DFT results

Within r²SCAN+rVV10, barium aluminum tin selenide (Ba2AlSnSe5) in Cmc21, #36 is found to have an E_hull of 56 meV/atom, a cohesive energy Ec of 4.29 eV/atom, a DOS at EF of 0.44 per eV per atom, a bare electronic specific heat coefficient γ of 9.36 mJ/(mol K²), a theoretical density of 5.20 g/cc and a heat of formation with spin-orbit effects included of -1.486 eV/atom.
Sr4P2Te in Fd-3m, #227 was studied in r²SCAN+rVV10, where its isochoric molar heat capacity at 50 K equals 72.8 J/(mol K), its isochoric molar heat capacity at 100 K equals 126.7 J/(mol K), its isochoric molar heat capacity at 200 K equals 158.9 J/(mol K), its isochoric molar heat capacity at 298 K equals 167.3 J/(mol K), its isochoric molar heat capacity at 600 K equals 172.9 J/(mol K) and its isochoric molar heat capacity at 1000 K equals 173.6 J/(mol K).
Ag2S2O7 in P-1, #2 was studied in r2SCAN, where its phonon entropy at 50 K equals 47 J/(mol K), its phonon entropy at 100 K equals 109 J/(mol K), its phonon entropy at 200 K equals 201 J/(mol K), its phonon entropy at 298 K equals 270 J/(mol K), its phonon entropy at 600 K equals 420 J/(mol K) and its phonon entropy at 1000 K equals 548 J/(mol K).
Within r²SCAN+rVV10, SrLaAsTe in R3m is found to have an isochoric molar heat capacity at 50 K of 46.8 J/(mol K), an isochoric molar heat capacity at 100 K of 80.0 J/(mol K), an isochoric molar heat capacity at 200 K of 94.0 J/(mol K), an isochoric molar heat capacity at 298 K of 97.2 J/(mol K), an isochoric molar heat capacity at 600 K of 99.2 J/(mol K) and an isochoric molar heat capacity at 1000 K of 99.6 J/(mol K).
YAg2Sn3Se6 in C2/m was studied in r²SCAN+rVV10, where its E_hull equals 60 meV/atom, its cohesive energy Ec equals 3.80 eV/atom, its DOS at EF equals 0.31 per eV per atom, its bare electronic specific heat coefficient γ equals 8.8 mJ/(mol K²), its theoretical density equals 6.38 g/cc and its heat of formation with spin-orbit effects included equals -0.688 eV/atom.
yttrium iridium phosphide (YIr3P) in I4mm, #107 was studied in r2SCAN, where its E_hull equals 0.0 meV/atom, its cohesive energy Ec equals 6.66 eV/atom, its DOS at EF equals 0.51 per eV per atom, its bare electronic specific heat coefficient γ equals 5.95 mJ/(mol K²), its theoretical density equals 13.96 g/cc and its heat of formation with spin-orbit effects included equals -0.868 eV/atom.
lanthanum palladium oxide (La2Pd2O7) in Fd-3m, #227 was studied in r2SCAN, where its isochoric molar heat capacity at 50 K equals 33 J/(mol K), its isochoric molar heat capacity at 100 K equals 88 J/(mol K), its isochoric molar heat capacity at 200 K equals 173 J/(mol K), its isochoric molar heat capacity at 298 K equals 217 J/(mol K), its isochoric molar heat capacity at 600 K equals 257 J/(mol K) and its isochoric molar heat capacity at 1000 K equals 268 J/(mol K).
Within r2SCAN, intermetallic La2Rh3Ga2 in Cmcm, #63 is found to have an E_hull of 84 meV/atom, a cohesive energy Ec of 5.06 eV/atom, a DOS at EF of 0.47 per eV per atom, a bare electronic specific heat coefficient γ of 7.77 mJ/(mol K²) and a theoretical density of 8.53 g/cc.
MgN2O6 in Pa-3, #205 was studied in r2SCAN, where its phonon entropy at 50 K equals 12.6 J/(mol K), its phonon entropy at 100 K equals 45.9 J/(mol K), its phonon entropy at 200 K equals 108.9 J/(mol K), its phonon entropy at 298 K equals 158.4 J/(mol K), its phonon entropy at 600 K equals 269.1 J/(mol K) and its phonon entropy at 1000 K equals 369.0 J/(mol K). Experiment gives it a standard entropy of 164 J/(mol K) (298 K).
InGeIrO6 in P-31c, #163 was studied in r2SCAN, where its phonon entropy at 50 K equals 9.0 J/(mol K), its phonon entropy at 100 K equals 36.0 J/(mol K), its phonon entropy at 200 K equals 99.9 J/(mol K), its phonon entropy at 298 K equals 158.4 J/(mol K), its phonon entropy at 600 K equals 290.7 J/(mol K) and its phonon entropy at 1000 K equals 398.7 J/(mol K).
Cu-substituted Ag9In4 (7 of 36 Ag sites) was studied in r2SCAN, where its relative volume change upon formation from the pure elements equals -6.86 %, its formation enthalpy equals -0.0373 eV/atom and its formation energy relative to competing phases equals 0.016 eV/atom.
Within r2SCAN, Mg2Al17 in R-3m is found to have an E_hull of 104 meV/atom, a cohesive energy Ec of 3.29 eV/atom, a DOS at EF of 0.39 per eV per atom, a bare electronic specific heat coefficient γ of 17.5 mJ/(mol K²) and a theoretical density of 2.49 g/cc.